HSE06 hybrid DFT run on Pt3TeS2Se3, free-standing 2D crystal (remark: doubtful) finished: VBM depth below vacuum = 5.89 eV
r2SCAN+D4 run on Ba2AuO2Br [R-3m], (11-20) slab, thickness t = 4.3 Å finished: VBM depth below vacuum = 3.54 eV
HSE06 hybrid DFT run on La3Si6N11 [P4bm], (111) slab, a half layer of N termination above La, from the bulk band edges finished: VBM depth below vacuum = 6.11 eV
r2SCAN meta-GGA run on SrPd3O6 [Cmmm], (021) slab finished: VBM depth below vacuum = 4.92 eV
r2SCAN meta-GGA run on WTeO6 [R-3], (10-10) slab, 2 O termination above WTeO2, from the bulk band edges finished: VBM depth below vacuum = 9.41 eV
HSE06 hybrid DFT run on Na2NbO2(AsO4) [C2/c], (100) slab, a half layer of Na termination above O, from the bulk band edges finished: VBM depth below vacuum = 6.95 eV
r2SCAN meta-GGA run on Ca3Mo2O9 [Pnma], (001) slab finished: VBM depth below vacuum = 6.99 eV
HSE06 hybrid DFT run on CsTa3O6(SeO3)2 [P-3m1], (0001) slab, a half layer of Cs termination above 3 O, from the bulk band edges finished: VBM depth below vacuum = 6.40 eV
r2SCAN+U run on AgV(SO4)2 [R-3], (10-14) slab, O termination above O and O, from the bulk band edges finished: VBM depth below vacuum = 6.88 eV
HSE06 hybrid DFT run on AgCd2InS4 [Cm], (001) slab, Cd termination above S, from the bulk band edges finished: VBM depth below vacuum = 5.71 eV
HSE06 hybrid DFT run on Ca3Ga4O9 [Cmm2], (110) slab, a half layer of O termination above Ga, from the bulk band edges finished: VBM depth below vacuum = 7.55 eV
r2SCAN meta-GGA run on La2NCl3 [Ibam], (011) slab, La termination above Cl, from the bulk band edges finished: VBM depth below vacuum = 4.96 eV
r2SCAN+U run on Mg5CoO6 [C2/m], (10-1) slab, Mg5CoO6 termination above Mg5CoO6, from the bulk band edges finished: VBM depth below vacuum = 4.70 eV
HISS run on BeCdSSe [P3m1], (11-20) surface, 13.3 Å film finished: VBM depth below vacuum = 5.99 eV
HSE06 hybrid DFT run on Ba3Ga2N4 [Pnna], (111) slab, Ba termination above Ga and N, from the bulk band edges finished: VBM depth below vacuum = 2.48 eV
HSE06 hybrid DFT run on LaPS [Pnma], (001) slab, S termination above S and La, from the bulk band edges finished: VBM depth below vacuum = 5.34 eV
HSE06 hybrid DFT run on Sb2AsSe2 [C2/m], (20-1) slab, Sb termination above SbAsSe, from the bulk band edges finished: VBM depth below vacuum = 4.39 eV
r2SCAN meta-GGA run on Gd4Zr3O12 [P1], (21-3) surface, ending in 3 O over Gd4Zr3O9, from the bulk band edges finished: VBM depth below vacuum = 5.65 eV
r2SCAN+rVV10 run on SrCu2GeS4 [I-42m], (001) slab finished: VBM depth below vacuum = 5.30 eV
r2SCAN+rVV10 run on GeAs2Te4 [R-3m], (10-110) surface, ending in Te over As, from the bulk band edges finished: VBM depth below vacuum = 4.55 eV
DFT (PBEsol) run on NaZr2N3 [Immm], (010) slab finished: VBM depth below vacuum = 3.75 eV
HSE06 hybrid DFT run on Cs2H2SiP4O14 [P-1], (10-1) slab, H (out of HP) termination above O, Cs, O, P (out of HP) and O, from the bulk band edges finished: VBM depth below vacuum = 7.41 eV
HSE06 hybrid DFT run on CeB2O4Cl [P-1], (001) surface, ending in Cl over Ce, from the bulk band edges finished: VBM depth below vacuum = 7.64 eV
DFT (PBEsol) run on SrZnCl4 [I41/a], (001) slab, thickness t = 3.6 Å finished: VBM depth below vacuum = 7.50 eV
r2SCAN meta-GGA run on Ca4GaNbO8 [P21/c], (10-1) slab, NbO2 termination above Ca, from the bulk band edges finished: VBM depth below vacuum = 6.41 eV
r2SCAN+U run on Cu2GaCrO4 [P-3m1], (01-11) slab, a half layer of O termination above a half layer of CuO, a half layer of Ga, a half layer of CuO, a half layer of O and Cr, from the bulk band edges finished: VBM depth below vacuum = 5.34 eV
HSE06 hybrid DFT run on Co2Sn3Te3 [R-3], (01-12) slab, a half layer of Sn termination above Te, from the bulk band edges finished: VBM depth below vacuum = 4.70 eV
HSE06 hybrid DFT run on MgZnTe2 [R3m], (01-18) slab, MgZnTe2 termination above MgZnTe2, from the bulk band edges finished: VBM depth below vacuum = 5.98 eV
r2SCAN+rVV10 run on BaZnGeSe4 [Ama2], (110) slab, 2 Se termination above BaZnGe, from the bulk band edges finished: VBM depth below vacuum = 6.07 eV
HSE06 hybrid DFT run on full-Heusler Fe2NbAl [Fm-3m], (100) surface, ending in half a plane of Fe over NbAl, from the bulk band edges finished: VBM depth below vacuum = 4.22 eV
HSE06 hybrid DFT run on NiMn(SeO4)2 [P-3m1], (10-11) slab, a half layer of Ni termination above 2 O, from the bulk band edges finished: VBM depth below vacuum = 9.36 eV
r2SCAN meta-GGA run on BaCu2GeS4 [P3121], (10-12) slab finished: VBM depth below vacuum = 4.96 eV